DFT results

| compound | symmetry | system | method | remark | result |
|---|---|---|---|---|---|
| Cu2InGaSe4 | I-4, tetragonal | electrons as charge carriers | r²SCAN+SOC | The undoped crystal's own electrons and holes change the coefficient by 10 μV/K or more up to 10¹⁸ per cm³ at 600 K and up to 10¹⁹ at 900 K, and the second set's often at heavier doping and lower temperature too. Those values hang on the gap, and on giving electrons and holes the same relaxation time. r2SCAN usually makes a gap too narrow. HSE06 gives these bands a gap of 1.03 eV | highest power factor over relaxation time (with a coefficient of at least 100 microvolt per K, 900 K) 4.6 ×10¹⁰ W/(m K² s) |
| Mg3Ni2Cu | Cmmm, orthorhombic | - | DFT (r2SCAN) | - | reflectance (450 nm) 62 %; reflectance (550 nm) 56 %; reflectance (633 nm) 57 %; reflectance (650 nm) 58 % |
| GeSiS4 | I-4 | (001) surface, ending in half a plane of Ge over 2 S | DFT (r2SCAN) | - | filled surface states above valence top 0.60 eV; tensile surface stress averaged over directions 0.7 N/m |
| Mg2B2O5 | P-1, triclinic | Mg self-interstitial (Mg(i)) | r²SCAN with HSE06 band edges | - | unpaired electrons (charge +2) 0.00; unpaired electrons (charge +1) 1; unpaired electrons (charge 0) 0.00 |
| BaGeB2Se6 | P1, triclinic | electrons as charge carriers | HSE06+SOC | - | Seebeck coefficient at 600 K (doping 1e+18 per cm³) -724 μV/K; Seebeck coefficient at 600 K (doping 1e+19 per cm³) -526 μV/K; Seebeck coefficient at 600 K (doping 1e+20 per cm³) -328 μV/K; Seebeck coefficient at 600 K (doping 1e+21 per cm³) -134 μV/K |
| KAg3Br6 | Cmmm, orthorhombic | - | r²SCAN+rVV10 | - | states at the Fermi level 0.31 per eV per atom |
| NiHg | Pm-3m | - | DFT (r2SCAN) | - | wavelength (dip in reflectance) 540 nm; reflectance (dip in reflectance) 32 % |
| CeCo3B2 | P6/mmm, hexagonal | - | DFT (r2SCAN) | - | net magnetic moment 0.00 μB/atom |
| Cs3K3MnCl8 | R-3m, rhombohedral | - | r²SCAN+U+rVV10 | - | net magnetic moment 0.33 μB/atom |
| LaTiTaO6 | C2, monoclinic | - | DFT (r2SCAN) | - | energy above hull 16 meV/atom; cohesive energy 7.20 eV/atom; density 6.49 g/cm³; formation energy with spin-orbit coupling -3.460 eV/atom |
| wurtzite GaN | - | - | hybrid DFT (HSE06) | - | net magnetic moment 0.00 μB/atom |
| Y2Mg3Cu2 | C2/m, monoclinic | - | DFT (r2SCAN) | - | field gradient Vzz (Y) -3.27 ×10²¹ V/m²; field gradient's asymmetry (Y) 0.36; field gradient Vzz (Cu) -3.31 ×10²¹ V/m²; field gradient's asymmetry (Cu) 0.09; quadrupole coupling size (Cu) 17.6 MHz; highest NQR line (Cu) 8.82 MHz |